Computed values

| Compound | Theory | Interface energy [J/m²] |
|---|---|---|
| Ti2N–ZnO(10-10) interface | r²SCAN | -1.80 |
| Pt3In–Si(100) interface | r²SCAN | -1.25 |
| HfPd3–AlAs(001) interface | r²SCAN | 1.28 |
| TaAl3–SiGe(100) interface | r²SCAN | 1.10 |
| ScNiGa2–AlGaN2(000-1) interface | r²SCAN | 0.33 |
| ZrC–Si(100) interface | r²SCAN | 1.20 |
| HfGe2–GaN(0001) interface | r²SCAN | 0.67 |
| Ni3B–N-terminated diamond(100) interface | r²SCAN | 3.56 |
| Pd2Ga–AlSb(001) interface | r²SCAN | 0.31 |
| BaSi6–Si(100) interface | r²SCAN | 0.283 |
| Zr3Ir on 6H-SiC(000-1) | r²SCAN | 0.71 |
| TaSi2–CdS(10-10) interface | r²SCAN | 1.67 |